According to HSE06, Rb2In2As3 (C2/m) has a calculated band gap with spin-orbit coupling of 0.00 eV.
According to r2SCAN, orthorhombic Mg₂InSn₃ (Cmmm) has a mean Bader charge (Mg) of 1.47 e, a mean Bader charge (In) of -0.11 e and a mean Bader charge (Sn) of -0.94 e.
According to r2SCAN, monoclinic SnW₂O₈ (P2/c) has an isochoric specific heat at 298 K of 0.319 J/(g K).
According to r²SCAN+U+rVV10, trigonal RbNiScCl₆ (P312) has an energy above hull of 35 meV/atom and a density of 2.64 g/cm³.
At the r²SCAN+rVV10 level, amorphous Ta73La27 oxide (remark: a learned potential made the glass) shows a density of 7.25 g/cm³.
At the r²SCAN+rVV10 level, laitakarite (Bi4Se3) (R-3m) shows a formation energy of -0.3 eV/atom.
According to r²SCAN+D3(BJ), Pt3TeSe5 (R3) has a formation energy of -0.4 eV/atom.
At the r²SCAN+rVV10 level, monoclinic Mn₂TiS₆ (C2/m) shows a mean electron effective mass of 0.70 m_e.
At the HSE06 level, BiNbO4 (Pnna) shows a formation energy of -2.1 eV/atom.
According to r2SCAN, Sc2RuGa3 (P63/mmc) has a resistivity times mean free path along worst axis of 29.3 ×10⁻¹⁶ Ω m² and a spin polarisation of current of -14 %.
At the r2SCAN level, orthorhombic TbCuB₅O₁₀ (Ibam) (at 300 K) shows a cubic forces at classical thermal displacements percent of harmonic of 13, a four phonon percent of heat carrying phonons scattering of 14 and a tunnelling percent of conductivity of 13.
At the DD-RSH-CAM level, Li replacing Hg in cubic Mg₃HgS₄ (P4̄3m) shows a transition level above valence band (+1/-1) of 1.22 eV and a transition level below conduction band (+1/-1) of 2.59 eV.
At the PBEsol level, Hf3GaN (Cmcm) shows a density of states within about 0.4 eV of the Fermi level of 0.504 states/eV per atom.
According to r2SCAN, orthorhombic SrYAgS₃ (Pnma) has a hole mass (along b) of 0.77 m_e, a hole mass (along a) of 1.0 m_e and a hole mass (along c) of 2.3 m_e.
At the r2SCAN level, monoclinic Mn₄FeGa (C2/m) shows an elastic constant (C44) of 121 GPa, an elastic constant (C55) of 81.9 GPa, an elastic constant (C66) of 107 GPa, an elastic constant (C15) of -17.3 GPa, an elastic constant (C25) of -7.0 GPa and an elastic constant (C35) of 21.9 GPa.
At the r²SCAN+rVV10 level, monoclinic K₃NdTb₂S₆ (C2/m) shows a nearest neighbours (Tb–S) of 2.77 Å, a nearest neighbours (Nd–S) of 2.84 Å and a nearest neighbours (K–S) of 3.14 Å.
According to HSE06+BSE, trigonal RaInO₆I (P312) has a binding energy of the lowest direct exciton of 1.214 eV and a refractive index at 589 nm with excitons of 1.877.
According to r2SCAN, the (211) cubic LaMgCu₄ surface (F4̄3m) has a surface energy of 1.2 J/m2.
At the LDA level, hexagonal cesium dichlorobromide (P6₃/mmc) (remark: without LO-TO splitting) shows a highest zone-center phonon frequency of 311 cm-1.
At the r²SCAN+rVV10 level, Cu₃Au(111) bonded to CaF₂(110) (remark: this method failed a lab check: a work of adhesion's change between two substrates) shows a work of separation of 0.48 J/m², a work of adhesion (at most twice the metal's surface energy) of 0.48 J/m² and a contact angle of 135 degrees.
At the r2SCAN level, monoclinic Pd₆CuTe (C2/m) shows an interband ε2 (3 eV) of 11 and an interband ε2 (5 eV) of 5.7.
At the r2SCAN level, orthorhombic MnPd₄Au (Cmmm) (remark: metallic, and in good metals electrons carry most of the heat) shows a bulk over shear modulus of 3.06, a longitudinal sound speed of 4.39 km/s, a transverse sound speed of 2.10 km/s, a mean sound speed of 2.36 km/s, a Debye temperature of 283 K and a minimum lattice thermal conductivity of 0.77 W/(m K).
At the r2SCAN level, tetragonal Sr₂CaRuO₆ (I4/m) (remark: has imaginary modes; may be too low, without LO-TO splitting) shows a highest phonon frequency of 752 cm-1.
At the PBEsol+DMFT level, tetragonal Hf₅MoCo₄ (P4/mmm) (+3% shear strain between [100] and [001]) shows a largest lasting moment of a d shell in the paramagnet of 0.516 μB, a largest instantaneous moment of a d shell of 1.745 μB and a mass enhancement of the quasiparticles of 1.633.
At the r²SCAN, of the electrons alone, at long wavelengths level, BaSr2V2O8 (R-3m) shows a birefringence of 0.002 and a refractive index of 1.916.
According to r²SCAN+rVV10, triclinic C₁₁H₁₈Cl₂N₄OZn (P1̄) has an electron mass (at 7° from a) of 2.5 m_e, an electron mass (at 15° from c) of 12 m_e and an electron mass (at 14° from the normal to the ac plane) of 22 m_e.
At the r2SCAN level, orthorhombic ZrPtZn (Cmcm) shows an electrons per atom (filled shells, Zr 4d) of 3.2, a band centre from the Fermi level (filled shells, Zr 4d) of -2.76 eV, an electrons per atom (filled shells, Pt 5d) of 8.9, a band centre from the Fermi level (filled shells, Pt 5d) of -4.17 eV, an electrons per atom (filled shells, Zn 3d) of 10 and a band centre from the Fermi level (filled shells, Zn 3d) of -7.56 eV.
According to r2SCAN, cubic ZrRuMnAl (F4̄3m) (+1.6% uniaxial strain along [001], other dimensions held) has a density of states within about 0.2 eV of the Fermi level of 0.733 states/eV per atom, a mean Fermi velocity of 2.829 10⁵ m/s, a spin polarisation near the Fermi level of -28.53 % and a largest spin moment on one atom of 3.474 μB.
According to r²SCAN+rVV10, a-Ta₀.₆₂Ge₀.₁₇Ti₀.₁₃Hf₀.₀₈O₂.₃₁ (remark: a learned potential made the glass) has a density of 6.498 g/cm³, a Young's modulus of 81.545 GPa, a mean coordination of the cations of 5.208, a mean bond length of 1.922 Å and a formation energy of -2.893 eV/atom.
According to r²SCAN+U, K2CrO3 (C2/c) has an energy above hull of 14 meV/atom and a density of 3.22 g/cm³.
At the PBEsol level, Cs2KInCl6 (Fm-3m) shows a calculated band gap of 3.6 eV.
According to r²SCAN+rVV10, MgAl2S4 on MoTeS has a binding energy of 14.9 meV/Å², a spacing of 3.41 Å and an interface dipole of -0.137 eV.